| compound | space group | functional | remark | result |
|---|---|---|---|---|
| InAu2Bi | P1 | PBEsol | - | unit cell volume (Z = 1) 89.29 Å³ |
| WRuN | P2/m | r²SCAN | - | unit cell volume (Z = 2) 69.12 Å³ |
| Y₂O₂Te | I4/mmm, No. 139 | HSE06 | - | unit cell volume (10 atoms) 190.8 Å³ |
| D03 Mg₃La | - | optB88-vdW | - | unit cell volume (Z = 4) 416.9 Å³; volume per atom 26.06 Å³ |
| Sr₂ZnPAs | Cmc2₁, No. 36 | PBEsol | - | unit cell volume (20 atoms) 506.9 Å³ |
| Y5Ge6 | Cmmm | r²SCAN | - | unit cell volume 491.0 Å³; number of formula units Z 2; volume per atom 22.32 Å³ |
| TaSi₅C₆ | P3m1, No. 156 | GFN1-xTB (tight binding) | - | unit cell volume 140.5 Å³; number of atoms in the cell 12 |
| beta-LiAlH₄ | - | r2SCAN+rVV10 | - | unit cell volume (Z = 4) 210.7 Å³; volume per atom 8.780 Å³ |
| Ba3ReH7 | P63/mmc | PBEsol | - | unit cell volume (22 atoms) 391.8 Å³ |
| K₇AgSc₈Cl₁₆F₁₆ | Fmm2, No. 42 | r²SCAN | - | unit cell volume (Z = 4) 4245 Å³ |
| Y₂Pt₅Si₂ | P4/mmm, No. 123 | PBEsol | - | unit cell volume 151.1 Å³; number of formula units Z 1 |
| Nb₁₅IrC₈ | Cm, No. 8 | r²SCAN | - | unit cell volume 667.7 Å³; number of formula units Z 2; volume per atom 13.91 Å³ |
| MoAu₃ | R3̄m, No. 166 | r²SCAN | - | unit cell volume (hexagonal axes) 203.3 Å³; number of formula units Z 3 |
| Pb2GeSi2 | R-3m | r²SCAN | - | unit cell volume (hexagonal axes) 842.3 Å³; number of formula units Z 6; volume per atom 28.08 Å³ |
| K₂CoO₃ | Imm2, No. 44 | r2SCAN+U | - | unit cell volume 634.7 Å³; number of atoms in the cell 36 |
| PNBr₂ | Cmc2₁, No. 36 | PET-MAD-S 1.6+D3(BJ) (machine-learned potential) | - | unit cell volume (16 atoms) 434.5 Å³ |
| Na₂Sn₃Br₈ | P4̄m2, No. 115 | r2SCAN+rVV10 | - | unit cell volume (13 atoms) 417.4 Å³; volume per atom 32.11 Å³ |
| La₄Y₄SnGe₃C₂ | Amm2, No. 38 | r²SCAN | - | unit cell volume 745.1 Å³; number of formula units Z 2 |
| Sc₄AgMg₂In | R3̄m, No. 166 | PBEsol | - | unit cell volume (hexagonal axes, Z = 3) 509.2 Å³ |
| MgCa₃O₄ | P4̄3m, No. 215 | GAM | - | unit cell volume (8 atoms) 133.1 Å³ |
| Hf₃Sn₂B₃ | Imma, No. 74 | r²SCAN | - | unit cell volume (Z = 4) 513.9 Å³ |
| zinc-blende MgSe | F-43m | PBEsol | - | unit cell volume 209.4 Å³; number of atoms in the cell 8 |
| ZnWN₂ | P6₃mc, No. 186 | PET-OMat-S (machine-learned potential) | - | unit cell volume 86.62 Å³; number of formula units Z 2 |
| SrZrP₂ | R3̄m, No. 166 | r²SCAN | - | unit cell volume (hexagonal axes) 277.4 Å³; number of formula units Z 3 |
| MnVP₂ | Pmn2₁, No. 31 | AM05 | - | unit cell volume 95.83 Å³; number of atoms in the cell 8 |
| SrOBr | C2/m, No. 12 | LDA | - | unit cell volume (Z = 4) 274.3 Å³ |
| Ti₂NbRu₃ | P4/mmm, No. 123 | PBEsol | - | unit cell volume (Z = 1) 87.19 Å³ |
| Pb5HfCr4O15 | Cmm2 | PBE+U | - | unit cell volume (50 atoms) 654.5 Å³ |
| LaY₃O | P4/mmm, No. 123 | HSE06 | - | unit cell volume 128.6 Å³; number of atoms in the cell 5; volume per atom 25.72 Å³ |
| AlB2-type MnB₂ | P6/mmm, No. 191 | r²SCAN | - | unit cell volume (3 atoms) 23.61 Å³ |
| BiVO₄ | P4̄m2, No. 115 | rev-vdW-DF2 | doubtful | unit cell volume 71.70 Å³; number of atoms in the cell 6; volume per atom 11.95 Å³ |
| Hg3ZnSe4 | I-42m | HSE06 | - | unit cell volume 443.8 Å³; number of atoms in the cell 16 |